Simulation summary

crystal & space group & case & method & result \\
\hline
Cr$_{2}$Sc$_{4}$O$_{9}$ & P$\bar{3}$c1, No. 165 & temperature: 300 & r2SCAN meta-GGA & τ$_{4ph}$⁻¹/τ$_{tot}$⁻¹ for heat-carrying modes (r2SCAN-BTE, T = 300 K) 3.1 %; thermal-conductivity-weighted median phonon mean free path at 300 K from r2SCAN BTE calculations 69.6 nm \\
VSnO$_{4}$ & I4$_{1}$md, No. 109 & temperature: 300 & r2SCAN meta-GGA & τ$_{4ph}$⁻¹/τ$_{tot}$⁻¹ for heat-carrying modes (r2SCAN-BTE, T = 300 K) 27.6 %; thermal-conductivity-weighted median phonon mean free path at 300 K from r2SCAN BTE calculations 3.1 nm \\
Mn$_{4}$CdSe$_{8}$ & F$\bar{4}$3m, No. 216 & temperature: 300 & r2SCAN meta-GGA & τ$_{4ph}$⁻¹/τ$_{tot}$⁻¹ for heat-carrying modes (r2SCAN-BTE, T = 300 K) 5.3 %; thermal-conductivity-weighted median phonon mean free path at 300 K from r2SCAN BTE calculations 56.7 nm \\
Sb$_{4}$Te$_{2}$Se & P$\bar{3}$m1, No. 164 & temperature: 300 & r2SCAN+rVV10 & τ$_{4ph}$⁻¹/τ$_{tot}$⁻¹ for heat-carrying modes (r2SCAN-BTE, T = 300 K) 17.2 %; thermal-conductivity-weighted median phonon mean free path at 300 K from r2SCAN BTE calculations 32.8 nm \\
Zn$_{4}$B$_{6}$O$_{13}$ & I$\bar{4}$3m, No. 217 & temperature: 300 & r2SCAN meta-GGA & τ$_{4ph}$⁻¹/τ$_{tot}$⁻¹ for heat-carrying modes (r2SCAN-BTE, T = 300 K) 4.6 % \\
MnCN2 & R-3m & temperature: 300 & r2SCAN meta-GGA & τ$_{4ph}$⁻¹/τ$_{tot}$⁻¹ for heat-carrying modes (r2SCAN-BTE, T = 300 K) 20.6 %; thermal-conductivity-weighted median phonon mean free path at 300 K from r2SCAN BTE calculations 18.5 nm \\
Pt$_{2}$MnSe$_{6}$ & P$\bar{3}$1m, No. 162 & temperature: 300 & r2SCAN+rVV10 & τ$_{4ph}$⁻¹/τ$_{tot}$⁻¹ for heat-carrying modes (r2SCAN-BTE, T = 300 K) 4.0 %; thermal-conductivity-weighted median phonon mean free path at 300 K from r2SCAN BTE calculations 68.3 nm \\